Computed values

When Mg2CdZnSe4 (space group #121) is calculated with PBEsol+D3(BJ)+U, the unit cell volume is 395.3 Å³ and the number of formula units Z is 2. When Zr3PtSe8 (space group #164) is calculated with rVV10, the unit cell volume is 300.6 Å³, the number of atoms in the cell is 12 and the volume per atom is 25.05 Å³. When Cs4Fe5Ge4Si3O24 (space group #2) is calculated with r2SCAN+U, the unit cell volume is 1395 Å³ and the number of atoms in the cell is 80. We ran r2SCAN+rVV10 on Mg2IrH3 (space group #36) and found that its unit cell volume (Z = 4) is 271.0 Å³. When BaTa2Se6 (space group #162) is calculated with DFT (r2SCAN), the unit cell volume (9 atoms) is 272.8 Å³. When MoPo2Se2 (space group #187) is calculated with r2SCAN+rVV10, the unit cell volume (Z = 1) is 134.1 Å³. We ran DFT (PBEsol) on Sc5GaN6 (space group #123) and found that its unit cell volume (12 atoms) is 131.4 Å³. We ran r2SCAN+rVV10 on C2H6ClNO4S2 (space group P21/c) and found that its unit cell volume is 709.8 Å³ and its number of formula units Z is 4. When Bi3SbO6 (space group #7) is calculated with SevenNet-0 (machine-learned potential), the unit cell volume (Z = 2) is 339.9 Å³ and the volume per atom is 16.99 Å³. When Na2Mn2Si2O7 (space group #14) is calculated with r2SCAN+U, the unit cell volume is 665.6 Å³ and the number of atoms in the cell is 52. When Ti2AlN MAX phase is calculated with DFT (PBEsol), the unit cell volume (Z = 2) is 103.0 Å³ and the volume per atom is 12.87 Å³. We ran DFT (r2SCAN) on AgPt2O5 (space group C2/c) and found that its unit cell volume (Z = 4) is 385.6 Å³. We ran TPSS on TiPt2Ni (space group #139) and found that its unit cell volume is 112.0 Å³, its number of atoms in the cell is 8 and its volume per atom is 13.99 Å³. When Cs3Ba2PuO6 (space group C2/m) is calculated with DFT (r2SCAN), the unit cell volume (Z = 2) is 521.0 Å³. When Ru2CoNi2Al3 (space group #160) is calculated with DFT (r2SCAN), the unit cell volume (hexagonal axes) is 297.5 Å³ and the number of formula units Z is 3. We ran rev-vdW-DF2 on NbWMo (space group P3m1) and found that its unit cell volume is 49.43 Å³ and its number of formula units Z is 1. When Ir2NiCoAl4 (space group #65) is calculated with AM05, the unit cell volume is 199.0 Å³, the number of atoms in the cell is 16 and the volume per atom is 12.44 Å³. When L21 Au2MnIn is calculated with DFT (r2SCAN), the unit cell volume (Z = 4) is 288.0 Å³. When zinc-blende ZnS (space group F-43m) is calculated with DFT (r2SCAN), the unit cell volume (8 atoms) is 156.5 Å³. We ran LAK on BeCAs2 (space group #122) and found that its unit cell volume (32 atoms) is 502.2 Å³. We ran DFT (PBEsol) on Ti3SnO8 (space group P3m1) and found that its unit cell volume (12 atoms) is 304.2 Å³ and its volume per atom is 25.35 Å³. When ScMgLa2 (space group #25) is calculated with PET-OMat-S (machine-learned potential), the unit cell volume (4 atoms) is 119.7 Å³. We ran SevenNet-l3i5 (machine-learned potential) on Ca2RhF8 (space group C2/m) and found that its unit cell volume (22 atoms) is 311.7 Å³ and its volume per atom is 14.17 Å³. When Pt2Pb3Se2Te3 (space group #160) is calculated with vdW-DF-cx, the unit cell volume (hexagonal axes) is 778.8 Å³ and the number of formula units Z is 3. We ran DFT (PBEsol) on Bi2SiO5 (space group Cmc21) and found that its unit cell volume (Z = 4) is 442.9 Å³ and its volume per atom is 13.84 Å³. When BiScSe3 (space group #62) is calculated with r2SCAN+rVV10, the unit cell volume is 531.0 Å³ and the number of atoms in the cell is 20. We ran r2SCAN+U on PtTi4O10 (space group #88) and found that its unit cell volume is 698.4 Å³ and its number of atoms in the cell is 60. When Sc4Nb3Se (space group #65) is calculated with r2SCAN+SOC, the unit cell volume is 337.6 Å³ and the number of formula units Z is 2. We ran MACE-MPA-0 (machine-learned potential) on VSnS4 (space group #74) and found that its unit cell volume (24 atoms) is 518.6 Å³ and its volume per atom is 21.61 Å³. When NaFeF3 (space group Pnma) is calculated with DFT (PBEsol), the unit cell volume (20 atoms) is 239.6 Å³. We ran DFT (r2SCAN) on Cu7Al3 (space group C2/m) and found that its unit cell volume is 244.9 Å³ and its number of formula units Z is 2. We ran r2SCAN+rVV10 on Cs2MgHgI6 (space group #1) and found that its unit cell volume (10 atoms) is 459.0 Å³.